At the DFT (r2SCAN) level, cupromolybdite (Cu₃Mo₂O₉) shows a magnetic moment per formula unit of 0.00 μB.

According to r²SCAN+U, LiNiVO4 (P4122) (remark: the magnetic order is undecided) has a magnetic moment per formula unit of 2.00 μB.